When K₂Na₂P₂S₆ (No. 12) is calculated with r²SCAN+rVV10, the main component V_zz of the EFG tensor at K is -1.85 ×10²¹ V/m², the η_Q(K) is 0.83, the magnitude of e²qQ/h at the K site is 2.70 MHz, the highest nuclear quadrupole resonance frequency of potassium is 1.50 MHz, the main component V_zz of the EFG tensor at Na is -0.055 ×10²¹ V/m² and the η_Q(Na) is 0.06. We ran r2SCAN meta-GGA on AgScPaS₄ (No. 74) and found that its main component V_zz of the EFG tensor at Ag is -3.88 ×10²¹ V/m², its η_Q(Ag) is 0.64, its main component V_zz of the EFG tensor at Sc is 0.168 ×10²¹ V/m², its η_Q(Sc) is 0.74, its magnitude of e²qQ/h at the Sc site is 0.896 MHz and its highest nuclear quadrupole resonance frequency of scandium is 0.181 MHz. We ran r2SCAN meta-GGA on CaLaY14 (Amm2) and found that its main component V_zz of the EFG tensor at Ca is 1.05 ×10²¹ V/m², its η_Q(Ca) is 0.28, its magnitude of e²qQ/h at the Ca site is 1.04 MHz, its highest nuclear quadrupole resonance frequency of calcium is 0.220 MHz, its main component V_zz of the EFG tensor at La is 0.48 ×10²¹ V/m² and its η_Q(La) is 0.39. When Y₂Zn₄Ga₃Al (No. 115) is calculated with r2SCAN meta-GGA, the main component V_zz of the EFG tensor at Y is 4.24 ×10²¹ V/m², the η_Q(Y) is 0.24, the main component V_zz of the EFG tensor at Al is -2.18 ×10²¹ V/m², the η_Q(Al) is 0.00, the magnitude of e²qQ/h at the Al site is 7.74 MHz and the highest nuclear quadrupole resonance frequency of aluminum is 2.32 MHz. When strontium hydroxyfluoride (No. 31) is calculated with r2SCAN meta-GGA, the main component V_zz of the EFG tensor at Sr is 4.40 ×10²¹ V/m², the η_Q(Sr) is 0.81, the magnitude of e²qQ/h at the Sr site is 32.4 MHz, the highest nuclear quadrupole resonance frequency of strontium is 5.11 MHz, the main component V_zz of the EFG tensor at O is 12.3 ×10²¹ V/m² and the η_Q(O) is 0.03. We ran r2SCAN meta-GGA on YPtCuSn₂ (No. 119) and found that its main component V_zz of the EFG tensor at Sn is 7.46 ×10²¹ V/m² and its η_Q(Sn) is 0.62. When Na₂Pu₂TiSe₆ (No. 12) is calculated with r²SCAN+rVV10, the main component V_zz of the EFG tensor at Na is -0.23 ×10²¹ V/m², the η_Q(Na) is 0.00, the magnitude of e²qQ/h at the Na site is 0.573 MHz, the highest nuclear quadrupole resonance frequency of sodium is 0.286 MHz, the main component V_zz of the EFG tensor at Ti is -1.50 ×10²¹ V/m² and the η_Q(Ti) is 0.80. We ran r2SCAN meta-GGA on Na₃Np₃ZrS₈ (No. 166) and found that its main component V_zz of the EFG tensor at Na is -0.181 ×10²¹ V/m², its η_Q(Na) is 0.49, its magnitude of e²qQ/h at the Na site is 0.455 MHz, its highest nuclear quadrupole resonance frequency of sodium is 0.236 MHz, its main component V_zz of the EFG tensor at Zr is 0.59 ×10²¹ V/m² and its η_Q(Zr) is 0.00. We ran r²SCAN+U on NiTiWO₆ (No. 163) and found that its main component V_zz of the EFG tensor at Ni is -0.188 ×10²¹ V/m², its η_Q(Ni) is 0.00, its magnitude of e²qQ/h at the Ni site is 0.738 MHz, its highest nuclear quadrupole resonance frequency of nickel is 0.369 MHz, its main component V_zz of the EFG tensor at Ti is 1.44 ×10²¹ V/m² and its η_Q(Ti) is 0.00. When SrBe₂N₂ (No. 140) is calculated with r2SCAN meta-GGA, the main component V_zz of the EFG tensor at Sr is -5.03 ×10²¹ V/m², the η_Q(Sr) is 0.00, the magnitude of e²qQ/h at the Sr site is 37.1 MHz, the highest nuclear quadrupole resonance frequency of strontium is 6.19 MHz, the main component V_zz of the EFG tensor at Be is 1.24 ×10²¹ V/m² and the η_Q(Be) is 0.12. When YSc2Ga4 (Immm) is calculated with r2SCAN meta-GGA, the main component V_zz of the EFG tensor at Y is -2.69 ×10²¹ V/m², the η_Q(Y) is 0.50, the main component V_zz of the EFG tensor at Sc is -1.00 ×10²¹ V/m², the η_Q(Sc) is 0.16, the magnitude of e²qQ/h at the Sc site is 5.30 MHz and the highest nuclear quadrupole resonance frequency of scandium is 1.13 MHz. We ran r2SCAN meta-GGA on CrMn₂InN (No. 123) and found that its main component V_zz of the EFG tensor at N is -1.70 ×10²¹ V/m², its η_Q(N) is 0.00, its magnitude of e²qQ/h at the N site is 0.840 MHz and its highest nuclear quadrupole resonance frequency of nitrogen is 0.630 MHz. We ran r2SCAN meta-GGA on CeMnGe (No. 129) and found that its main component V_zz of the EFG tensor at Mn is -0.42 ×10²¹ V/m², its η_Q(Mn) is 0.63, its magnitude of e²qQ/h at the Mn site is 3.38 MHz, its highest nuclear quadrupole resonance frequency of manganese is 0.952 MHz, its main component V_zz of the EFG tensor at Ge is 2.76 ×10²¹ V/m² and its η_Q(Ge) is 0.00. We ran r2SCAN meta-GGA on YSc₂PtAu₂In₃ (No. 38) and found that its main component V_zz of the EFG tensor at Y is -1.75 ×10²¹ V/m², its η_Q(Y) is 0.97, its main component V_zz of the EFG tensor at Sc is -0.89 ×10²¹ V/m², its η_Q(Sc) is 0.28, its magnitude of e²qQ/h at the Sc site is 4.76 MHz and its highest nuclear quadrupole resonance frequency of scandium is 1.01 MHz. We ran r2SCAN meta-GGA on Sr₂CuAu₄Sn₃ (No. 115) and found that its main component V_zz of the EFG tensor at Sr is -0.45 ×10²¹ V/m², its η_Q(Sr) is 0.09, its magnitude of e²qQ/h at the Sr site is 3.34 MHz, its highest nuclear quadrupole resonance frequency of strontium is 0.556 MHz, its main component V_zz of the EFG tensor at Cu is 2.86 ×10²¹ V/m² and its η_Q(Cu) is 0.00. We ran r2SCAN meta-GGA on SrLa₂Ga₄ (No. 71) and found that its main component V_zz of the EFG tensor at Sr is -0.63 ×10²¹ V/m², its η_Q(Sr) is 0.41, its magnitude of e²qQ/h at the Sr site is 4.68 MHz, its highest nuclear quadrupole resonance frequency of strontium is 0.768 MHz, its main component V_zz of the EFG tensor at La is 1.15 ×10²¹ V/m² and its η_Q(La) is 0.23. When Ag₂FeInO₄ (No. 164) is calculated with r²SCAN+U, the main component V_zz of the EFG tensor at Ag is -18.8 ×10²¹ V/m², the η_Q(Ag) is 0.01, the main component V_zz of the EFG tensor at Fe is 5.31 ×10²¹ V/m², the η_Q(Fe) is 0.00, the main component V_zz of the EFG tensor at In is 4.11 ×10²¹ V/m² and the η_Q(In) is 0.00. We ran r2SCAN meta-GGA on Ni₂MnAl (No. 139) and found that its main component V_zz of the EFG tensor at Ni is -2.48 ×10²¹ V/m², its η_Q(Ni) is 0.00, its magnitude of e²qQ/h at the Ni site is 9.70 MHz, its highest nuclear quadrupole resonance frequency of nickel is 4.85 MHz, its main component V_zz of the EFG tensor at Mn is 0.08 ×10²¹ V/m² and its η_Q(Mn) is 0.00. We ran r²SCAN+rVV10 on La₆SbSe₂S₃ (No. 12) and found that its main component V_zz of the EFG tensor at Sb is -1.18 ×10²¹ V/m², its η_Q(Sb) is 0.84, its magnitude of e²qQ/h at the Sb site is 15.5 MHz, its highest nuclear quadrupole resonance frequency of antimony is 4.21 MHz, its main component V_zz of the EFG tensor at Se is -1.32 ×10²¹ V/m² and its η_Q(Se) is 0.72. We ran r2SCAN meta-GGA on LaWN3 (Pmc21) and found that its main component V_zz of the EFG tensor at La is 10.9 ×10²¹ V/m², its η_Q(La) is 0.03, its magnitude of e²qQ/h at the La site is 54.2 MHz, its highest nuclear quadrupole resonance frequency of lanthanum is 11.6 MHz, its main component V_zz of the EFG tensor at W is 13.5 ×10²¹ V/m² and its η_Q(W) is 0.44. We ran r2SCAN meta-GGA on TiTaV4 (F-43m) and found that its main component V_zz of the EFG tensor at Ti is 0.00 ×10²¹ V/m², its main component V_zz of the EFG tensor at Ta is 0.00 ×10²¹ V/m², its main component V_zz of the EFG tensor at V is 3.04 ×10²¹ V/m², its η_Q(V) is 0.00, its magnitude of e²qQ/h at the V site is 3.83 MHz and its highest nuclear quadrupole resonance frequency of vanadium is 0.820 MHz. When CsCd₂MnBr₈ (No. 2) is calculated with r²SCAN+U+rVV10, the main component V_zz of the EFG tensor at Cs is 6.69 ×10²¹ V/m², the η_Q(Cs) is 0.48, the magnitude of e²qQ/h at the Cs site is 0.555 MHz, the highest nuclear quadrupole resonance frequency of cesium is 0.116 MHz, the main component V_zz of the EFG tensor at Cd is -5.81 ×10²¹ V/m² and the η_Q(Cd) is 0.46. When Ca₂AuZn (No. 38) is calculated with r2SCAN meta-GGA, the main component V_zz of the EFG tensor at Zn is 3.91 ×10²¹ V/m², the η_Q(Zn) is 0.42, the magnitude of e²qQ/h at the Zn site is 11.5 MHz and the highest nuclear quadrupole resonance frequency of zinc is 3.35 MHz. We ran r²SCAN+rVV10 on C₁₁H₈HgI₃N₃O (No. 12) and found that its main component V_zz of the EFG tensor at O is -15.5 ×10²¹ V/m², its magnitude of e²qQ/h at the O site is 9.60 MHz and its highest nuclear quadrupole resonance frequency of oxygen is 2.87 MHz.